Calculated properties

Task: estimate the HISS result for Pt4Ru in R-3m.
Answer: mean atomic volume 15 Å³/atom

Q: What does r2SCAN+rVV10 with HSE06 band edges give for a SrGa4 (101) contact on rhombohedral MoS2 (0001) (remark: this method failed a lab check: a barrier's change between two metals on one substrate)?
A: The n-type SBH is 0.36 eV and the p-type SBH is 1.05 eV.

Task: estimate the r2SCAN result for Pt3CaAs in I4mm.
Answer: electric field gradient Vzz at Ca 1.54 ×10²¹ V/m², calcium electric field gradient (EFG) asymmetry parameter 0.00, modulus of the calcium nuclear quadrupole coupling e²Qq/h 1.52 MHz, highest nuclear quadrupole resonance frequency of calcium 0.325 MHz, electric field gradient Vzz at As -6.80 ×10²¹ V/m² and arsenic electric field gradient (EFG) asymmetry parameter 0.00

Task: estimate the r2SCAN+U result for corkite (PbFe3PO14SH6).
Answer: maximum spin moment within an atomic sphere 4.01 μ_B